{"formula": "C10H15As5Cu2FeI2", "sg": "P-1", "xc": "r2SCAN+rVV10", "electron density-of-states effective mass [m₀]": 8.2, "conduction band effective density of states Nc at room temperature [per cm³]": 5.9e+20, "energy of the next conduction band above the lowest one [eV]": 0.01, "hole effective mass [m₀]": 24, "hole density-of-states effective mass [m₀]": 11, "effective density of states for holes at room temperature [per cm³]": 9.4e+20}
{"formula": "Zn5Al", "sg": "P4/mmm", "xc": "DFT-r2SCAN", "Drude plasma energy ħΩ_p [eV]": 10.11, "√⟨v_F²⟩ [×10⁵ m/s]": 14.4, "ρ0λ product [×10⁻¹⁶ Ω m²]": 7.33, "minimum plasma frequency [eV]": 9.39, "plasma frequency along the direction where it is highest [eV]": 10.45, "electrical resistivity times electron mean free path (ρ·λ) for transport along the best axis [×10⁻¹⁶ Ω m²]": 6.99}
{"formula": "Zr4TiCu", "sg": "P4/mmm", "xc": "DFT-r2SCAN", "unsigned quadrupole coupling constant (QCC) of Cu [MHz]": 16.6, "highest-frequency Cu NQR line [MHz]": 8.32}
{"formula": "lithium selenide", "sg": "I4_1md", "xc": "DFT-r2SCAN", "modulus of rigidity [GPa]": 12, "Young's modulus [GPa]": 30}
{"formula": "ordered SrZr0.75Ti0.25O3", "sg": "P-1", "case": "(001)-oriented surface, against: InP", "xc": "band alignment (HSE06, as a correction to r2SCAN+rVV10)", "remark": "from the mean of two faces 1.9 eV apart; about 1.5 eV more on a face of like energy", "valence-band discontinuity ΔEv seen by holes from InP (HSE06 hybrid functional) [eV]": 0.20}
{"formula": "glassy 58.6SiO2-36.6SrO-4.7P2O5 (mol%)", "xc": "r2SCAN+rVV10", "remark": "a learned potential made the glass", "mass density ρm [g/cm3]": 3.228, "Young's modulus [GPa]": 58.726, "mean cationic coordination number ⟨CN⟩": 4.977, "average bond length d_avg [Å]": 2.074, "formation energy [eV per atom]": -3.085}
{"formula": "Hg2Zn2O2(SeO4)2·H2O", "sg": "Pbcm", "xc": "DFT-r2SCAN", "EFG Vzz (Zn) [×10²¹ V/m²]": -2.18, "EFG asymmetry parameter η at the Zn site": 0.55, "unsigned quadrupole coupling constant (QCC) of Zn [MHz]": 6.42, "highest-frequency Zn NQR line [MHz]": 1.83, "EFG Vzz (H) [×10²¹ V/m²]": 2.97, "EFG asymmetry parameter η at the H site": 0.10}
{"formula": "La2YCuTe5", "sg": "Cmc2_1", "xc": "r2SCAN+rVV10", "bulk modulus B [GPa]": 55}